Computed values

When Sr2MnTe3 (Pnma) is calculated with r²SCAN+rVV10, the bulk modulus B is 36 GPa.
When SmCo2Ge2 (I4/mmm) is calculated with DFT-r2SCAN, the bulk modulus B is 118 GPa.
When HfRuRh2In2 (P3m1) is calculated with DFT-r2SCAN, the bulk modulus B is 188 GPa.
When rhodium triarsenide (Im-3) is calculated with DFT-r2SCAN, the bulk modulus B is 128 GPa. In the lab, RhAs3 (Im-3) shows a bulk modulus of 130 GPa (skutterudite).
We ran r²SCAN+U on NiCo3(PO4)4 (Pm) and found that its bulk modulus B is 66 GPa.
We ran DFT-r2SCAN on ScZrZn17 (R3m) and found that its bulk modulus B is 105 GPa.
We ran DFT-r2SCAN on YTi2CoIr (I4mm) and found that its bulk modulus B is 141 GPa.
We ran DFT-r2SCAN on Co2Ir (Cmcm) and found that its bulk modulus B is 243 GPa.
We ran r²SCAN, Reuss's bound at 300 K on cadmium silicon phosphide (I-42d) and found that its bulk modulus B is 81 GPa. When it is measured, the bulk modulus is 97 GPa (chalcopyrite).
We ran r²SCAN+rVV10 on MnP2S6 (R3) and found that its bulk modulus B is 27 GPa.
When Nb5Ti (C2/m) is calculated with DFT-PBEsol, the bulk modulus B is 168 GPa.
We ran DFT-r2SCAN on Li9CaMg3 (C2/m) and found that its bulk modulus B is 18 GPa.
When Pt9Cu2Ag (P4/mmm) is calculated with DFT-r2SCAN, the bulk modulus B is 237 GPa.
We ran r²SCAN+rVV10 on KEuPS4 (Pnma) and found that its bulk modulus B is 24 GPa.
When ZrVP (Pnma) is calculated with DFT-r2SCAN, the bulk modulus B is 186 GPa.
When HoCoSi2 (Cmcm) is calculated with DFT-r2SCAN, the bulk modulus B is 137 GPa.
We ran DFT-r2SCAN on CaNi2B2 (C2/c) and found that its bulk modulus B is 143 GPa.
When Ca6Zn16N (Im-3m) is calculated with DFT-r2SCAN, the bulk modulus B is 65 GPa.
When MgHg4S5 (I-4m2) is calculated with r²SCAN+rVV10, the bulk modulus B is 62 GPa.
When Ruddlesden-Popper Sr3Cr2O7 is calculated with DFT-r2SCAN, the bulk modulus B is 159 GPa.
When Li2NbAsO6 (R-3) is calculated with SevenNet-0 (machine-learned potential), the bulk modulus B is 152 GPa.
When ordered Sr0.5Ca0.5PdSn2 (Amm2) is calculated with DFT-r2SCAN, the bulk modulus B is 59 GPa.
When CaIn4Sn (Cmcm) is calculated with DFT-r2SCAN, the bulk modulus B is 42 GPa.
When Co3IrTe8 (C2/m) is calculated with r²SCAN+rVV10, the bulk modulus B is 56 GPa.
When La4O (Pm-3m) is calculated with BEEF-vdW, the bulk modulus B is 46 GPa.
We ran DFT-r2SCAN on Ca3Au4P2 (C2/m) and found that its bulk modulus B is 75 GPa.
When In3Ga2N5 (I-4m2) is calculated with MACE-MPA-0 (machine-learned potential), the bulk modulus B is 122 GPa.
We ran PET-OMat-S (machine-learned potential) on BeCdHgTe3 (P3m1) and found that its bulk modulus B is 39 GPa.
When Mg2Rh2Ge (P4/mbm) is calculated with DFT-r2SCAN, the bulk modulus B is 121 GPa.
We ran DFT-r2SCAN on Mg3RhPt2In3 (P-62m) and found that its bulk modulus B is 81 GPa.
We ran DFT-r2SCAN on ordered ZnTe0.5Se0.5 (R3m) and found that its bulk modulus B is 56 GPa.
When TbSnGe (Cmcm) is calculated with DFT-r2SCAN, the bulk modulus B is 72 GPa.